Simulation summary

NaCl(100) (Fm-3m) on a Ca<sub>3</sub>Ti<sub>2</sub>O<sub>7</sub>(100) (Cmc2<sub>1</sub>) substrate | r2SCAN+rVV10 | work of separation 0.988 J/m2 | shortest nearest-neighbor distance across the interface 2.34 Å | dipole-induced potential shift at the interface 0.871 eV
Hg4SSeTe2 (R3m) | DFT (LDA) (remark: doubtful: it includes the strain energy of another functional's geometry) | formation energy -0.14 eV per atom
Zr<sub>3</sub>SiO<sub>8</sub> (#121), self-localized hole | DFT (r2SCAN) | self-trapping energy E<sub>ST</sub> 0.48 eV | E<sub>t</sub> − E<sub>v</sub> 1.40 eV | lattice distortion energy 0.92 eV | hopping activation energy E<sub>a</sub> 0.19 eV
C4H2N3S2 (P-1) | r2SCAN+rVV10 | formation energy 0.26 eV per atom
CaCr2P2 (I4/mmm) | DFT (r2SCAN) | B<sub>0</sub> 65 GPa
KCuHfS3 (Cmcm) | HSE06 + spin-orbit coupling | relaxation-time-normalized electrical conductivity of the undoped crystal parallel to the a axis at 900 K 0.0011 ×10¹⁸ per Ω m s | σ<sub>c</sub>/τ (undoped, 900 K) 0.00022 ×10¹⁸ per Ω m s
Ag<sub>2</sub>GaTe<sub>3</sub> (#9) | r2SCAN+rVV10 (remark: metallic, and in good metals electrons carry most of the heat) | B/G 5.41 | v<sub>l</sub> 3.17 km/s | v<sub>t</sub> 1.22 km/s | v<sub>m</sub> 1.39 km/s | characteristic Debye temperature Θ 132 K | κ<sub>min</sub> 0.32 W m⁻¹ K⁻¹
Ba<sub>2</sub>Sr<sub>5</sub>Sb<sub>3</sub>O<sub>2</sub> (#139) | r2SCAN+rVV10 | distance between the nearest strontium and oxygen atoms 2.46 Å | distance between the nearest barium and oxygen atoms 3.34 Å | distance between the nearest strontium and antimony atoms 3.38 Å
LiHSe (Cc) | hybrid DFT (HSE06) | minimum first-shell distance around H 1.467 Å | d<sub>max</sub> from H to its first coordination shell 1.467 Å
ordered Cd<sub>0.5</sub>Zn<sub>0.5</sub>Se (#160), neutral cadmium antisite on the zinc site (Cd<sub>Zn</sub>) (site 1 of 2), 32-atom supercell | DFT (r2SCAN) | average outward displacement of the defect's nearest neighbors 0.137 Å | maximum change in position of a host atom 0.146 Å
La2Co2SnC (Immm) | DFT (r2SCAN) | resistivity–mean free path product along the worst axis 30.0 ×10⁻¹⁶ Ω m²
CaCuCl<sub>4</sub> (#14) | r2SCAN+U+rVV10 | site-projected magnetic moment of Cu 0.61 Bohr magnetons
Ca<sub>2</sub>TiIr<sub>3</sub>Ge<sub>4</sub> (#115) | DFT (r2SCAN) | unscreened Drude plasma frequency ħω_p 4.32 eV | smallest principal value of unscreened ħω_p 2.27 eV | lowest plasmon frequency 17.48 eV | negative of the ratio of the real to the imaginary part of the permittivity at 633 nm 0.39 | absorptance averaged over the solar spectrum in the opaque limit 40 % | visible light transmittance of a 10 nm film 31 %
Rb2MgGaSb2 (Ibam), 121Sb Mössbauer spectrum | r2SCAN+rVV10 | isomeric shift of Sb referred to InSb 0.62 mm/s | quadrupole coupling eQV_zz at the Sb site -6.58 mm/s | principal component of the electric field gradient at the antimony site 15.0 ×10²¹ V/m² | η<sub>Q</sub>(Sb) 0.92
Ba<sub>4</sub>Pd<sub>2</sub>Pt (#122) | DFT (r2SCAN) | principal component of the electric field gradient at the barium site -3.58 ×10²¹ V/m² | η<sub>Q</sub>(Ba) 0.06 | modulus of the barium nuclear quadrupole coupling e²Qq/h 20.4 MHz | highest Ba NQR frequency 10.2 MHz | principal component of the electric field gradient at the palladium site -4.48 ×10²¹ V/m² | η<sub>Q</sub>(Pd) 0.05
Ti<sub>4</sub>Ru<sub>3</sub>Pd (#47), Ru-99 Mossbauer data | DFT (r2SCAN) | mean IS (vs. metallic Ru) 0.03 mm/s
As2Se3 (P-1) | r2SCAN+rVV10 | max. phonon frequency 281 cm-1 | average phonon wavenumber 145 cm-1 | Debye temperature Θ<sub>D</sub> based on the mean phonon frequency ⟨ω⟩ 279 K | largest gap in the vibrational density of states (VDOS) 77 cm-1 | zero-point energy (ZPE) 27.1 meV atom⁻¹ | gravimetric heat capacity at constant volume (298 K) 0.306 J g⁻¹ K⁻¹; vs lab value: As2Se3 (amorphous): Debye temperature = 144 K (low-temperature limit)
Ca<sub>2</sub>MgPd<sub>2</sub> (#127) | DFT (r2SCAN) | modulus of the magnesium nuclear quadrupole coupling e²Qq/h 8.23 MHz | highest Mg NQR frequency 2.47 MHz | principal component of the electric field gradient at the palladium site 7.38 ×10²¹ V/m² | η<sub>Q</sub>(Pd) 0.30 | modulus of the palladium nuclear quadrupole coupling e²Qq/h 118 MHz | highest Pd NQR frequency 34.7 MHz
CsTa(PO4)2 (C2/m, no. 12), CB electrons | r2SCAN + spin-orbit coupling | max. power factor/τ (T = 300 K) 6.2 ×10¹⁰ W/(m K² s) | max. power factor/τ (T = 600 K) 15 ×10¹⁰ W/(m K² s) | max. power factor/τ (T = 900 K) 21 ×10¹⁰ W/(m K² s)
ZrAsP (#129) | DFT (r2SCAN) | formation energy -1.00 eV per atom
Po<sub>2</sub>Te<sub>3</sub> (#166) | r2SCAN+rVV10 | ρ 7.90 g/cm³ | energy above the convex hull of competing phases 58 meV atom⁻¹ | cohesive energy (E<sub>coh</sub>) 2.44 eV per atom | D(E<sub>F</sub>) 0.58 per eV per atom
CuPbAsO<sub>4</sub>(001) surface (#2), 15.0 Å slab | HISS+SOC | surface IP 7.76 eV
Y3CoCu (C2/m) | DFT (r2SCAN) | relative change in magnetic moment per unit volumetric strain, (dM/M)/(dV/V) 2.75 | bulk modulus B 47.2 GPa
LuPtGa (#62) | DFT (r2SCAN) | absorption cross section per unit volume of a small sphere in water from 400 to 700 nm 21 μm²/μm³ | absorption cross section per unit volume of a small sphere in water from 700 to 1350 nm 6.3 μm²/μm³
TiNbGe<sub>2</sub>As<sub>2</sub> (#99) | DFT (r2SCAN) | Im ε<sub>inter</sub> at ħω = 0.5 eV 30 | Im ε<sub>inter</sub> at ħω = 0.75 eV 21 | Im ε<sub>inter</sub> at ħω = 1 eV 17 | Im ε<sub>inter</sub> at ħω = 1.25 eV 16 | Im ε<sub>inter</sub> at ħω = 1.5 eV 12 | Im ε<sub>inter</sub> at ħω = 2 eV 20
Bi<sub>2</sub>OSe<sub>2</sub> (#129), calcium dopant on a bismuth site (Ca<sub>Bi</sub>) | the study of a defect (r2SCAN+rVV10, against HSE06's band edges) | defect formation energy for a midgap Fermi level, minimized over the allowed atomic chemical potentials 0.08 eV
ZrTi<sub>2</sub>NiIr<sub>2</sub>Al<sub>3</sub> (#38) | DFT (r2SCAN) | N(E<sub>F</sub>) with SOC 0.19 per eV per atom | SOC-corrected cohesive energy 5.62 eV per atom
Sr<sub>2</sub>RuTlO<sub>6</sub> (#225) | SCAN+rVV10 (remark: not the ground state) | harmonic mean of the directional hole effective masses 1.842 m_e | maximum spin magnetic moment on a single atom 2.043 Bohr magnetons
2H-LiNbSe<sub>2</sub> (#194) | DFT (r2SCAN) | calculated band gap E<sub>g</sub> 0.74 eV
triclinic strontium pyrovanadate(100) surface, 2 O termination above O | DFT (r2SCAN) | vertical relaxation of surface oxygen (negative towards the centre of the slab) -0.11 Å
Pd(001) on top of YVO<sub>4</sub>(110) | r2SCAN+rVV10 (remark: this method failed a lab check: a work of adhesion's change between two substrates) | work of separation 1.01 J/m2 | effective work of adhesion min(W<sub>sep</sub>, 2γ_metal) 1.01 J/m2 | wetting angle θ 121 degrees
Ca<sub>2</sub>La<sub>3</sub>N<sub>4</sub> (#12) | DFT (r2SCAN) | relative change in magnetic moment per unit volumetric strain, (dM/M)/(dV/V) -0.15 | bulk modulus B 81.2 GPa